{"formula": "Cr7(PO4)6", "sg": "P-1", "case": "(0 1 0) facet, outermost layer O (out of CrO3), subsurface CrO2 (out of CrO3) and P", "xc": "r2SCAN+U", "surface energy [J/m2]": 0.9}